Computed values

With r²SCAN+rVV10, for the best-conducting or the mean polarisation, we obtain for Zr$_4$N$_5$ in C2/m, monoclinic an energy of the lowest plasmon for the best-conducting or the mean polarisation of 14.97 eV.
Calculations on Ra$_2$H$_3$Br in P$\bar{3}$m1, trigonal with r²SCAN yield a net moment of 0.00 μB per atom.
With r²SCAN+rVV10, we obtain for ULuO$_4$ in R$\bar{3}$m, rhombohedral a net moment of 0.00 μB per atom.
Calculations on CuAu-ordered GaAlAs2 in P-4m2 (-3.6% uniaxial strain along [001]) with GGA-PBEsol yield a calculated smallest direct gap of 0.901 eV.
Calculations on FeAgBr$_4$ in I$\bar{4}$, tetragonal with r²SCAN+rVV10 yield a calculated band gap of 1.49 eV.
With r²SCAN, we obtain for galena (PbS) ((001) biaxial strain, ε$_∥$ = +3.6%, ε$_⊥$ = 0) an energy relative to the unstrained cell of 28.99 meV/atom and a mean in-plane stress, positive in tension of 4.420 GPa.
With r²SCAN, we obtain for Ga$_2$ZnGeO$_6$ in R3, rhombohedral an energy of formation of -1.90 eV per atom.
With PBEsol with the coupling to phonons, we obtain for Nb2B in Cmcm a Sommerfeld coefficient γ of 6.47 mJ/(mol K²).